First-principles data

Au2IrWSe6 in Pm was studied in r²SCAN+rVV10, where its unit cell volume equals 463.4 Å³ and its number of formula units Z equals 2.